DFT results

monoclinic Rh₂CoRb₃S₆ (C2/m, #12)
functional: r²SCAN shifted to the HSE06 gap
refractive index at 589 nm normal to the ab plane: 2.66
refractive index nb at 589 nm: 3.45
refractive index na at 589 nm: 3.45

β-triboron silicide
functional: r²SCAN shifted to the HSE06 gap
refractive index na at 589 nm: 3.71
refractive index nb at 589 nm: 3.45
refractive index along the c axis at 589 nm: 3.01

NaTl2AgF6 (R3)
functional: r²SCAN shifted to the HSE06 gap
RI at 589 nm (polarization ⊥ c): 1.71
refractive index along the c axis at 589 nm: 1.73

CmZnSbO (P4/nmm)
functional: r²SCAN shifted to the HSE06 gap
RI at 589 nm (polarization ⊥ c): 3.97
refractive index along the c axis at 589 nm: 3.93

monoclinic TaScS₄ (P2/m, #10)
functional: r²SCAN+rVV10 shifted to the HSE06 gap
principal index of refraction at λ = 589 nm with vibration direction 25° from c: 3.37
n (λ = 589 nm, E at 26° to a): 4.31
refractive index nb at 589 nm: 4.54

monoclinic CeSeCl (P2₁/c, #14)
functional: r²SCAN+rVV10 shifted to the HSE06 gap
index of refraction for 589 nm light polarized perpendicular to the bc-plane: 2.06
refractive index along the c axis at 589 nm: 2.19
refractive index nb at 589 nm: 2.20

AgZnCoF6 (Cc)
functional: r²SCAN+U shifted to the HSE06 gap
principal index of refraction at λ = 589 nm with vibration direction 25° from c: 1.22
refractive index nb at 589 nm: 1.64
n (λ = 589 nm, E at 25° to a): 1.96

tetragonal TaCr₂LaBa₂O₈ (P4/mmm, #123)
functional: r²SCAN+U shifted to the HSE06 gap
RI at 589 nm (polarization ⊥ c): 2.26
refractive index along the c axis at 589 nm: 2.48

orthorhombic PaFr₃S₄ (Cmmm, #65)
functional: r²SCAN+rVV10 shifted to the HSE06 gap
refractive index na at 589 nm: 2.11
refractive index nb at 589 nm: 2.30
refractive index along the c axis at 589 nm: 2.24

monoclinic VPb₂OF₆ (C2/c, #15)
functional: r²SCAN+U shifted to the HSE06 gap
principal index of refraction at λ = 589 nm with vibration direction 41° from c: 1.75
n (λ = 589 nm, E at 43° to a): 1.83
refractive index nb at 589 nm: 1.83

C15H11I2MnN3 (C2/c)
functional: r²SCAN+rVV10 shifted to the HSE06 gap
principal index of refraction at λ = 589 nm with vibration direction 57° from c: 1.68
refractive index nb at 589 nm: 2.06
n (λ = 589 nm, E at 19° to a): 2.08

monoclinic C₇H₁₀N₂O₅ (P2₁, #4)
functional: r²SCAN+rVV10 shifted to the HSE06 gap
refractive index at 589 nm nearly normal to the bc plane: 1.57
principal index of refraction at λ = 589 nm with vibration direction 5° from c: 1.75
refractive index nb at 589 nm: 1.78

Pb5O4(SO4) (P21/c)
functional: r²SCAN shifted to the HSE06 gap
refractive index nb at 589 nm: 2.19
principal index of refraction at λ = 589 nm with vibration direction 14° from c: 2.22
n (λ = 589 nm, E at 13° to a): 2.23

monoclinic RuBa₂TlO₆ (C2/m, #12)
functional: r²SCAN shifted to the HSE06 gap
n (λ = 589 nm, E at 34° to a): 2.76
refractive index at 589 nm for light polarized at 25° to b: 2.78
principal index of refraction at λ = 589 nm with vibration direction 11° from c: 2.79

LiHgNpO5 (C2/c)
functional: r²SCAN shifted to the HSE06 gap + SOC
refractive index nb at 589 nm: 2.21
n (λ = 589 nm, E at 3° to a): 2.29
index of refraction at 589 nm almost perpendicular to the ab-plane: 2.40

monoclinic BeSrGe₂O₆ (C2/c, #15)
functional: r²SCAN shifted to the HSE06 gap
refractive index at 589 nm nearly normal to the bc plane: 1.70
refractive index nb at 589 nm: 1.71
principal index of refraction at λ = 589 nm with vibration direction 4° from c: 1.74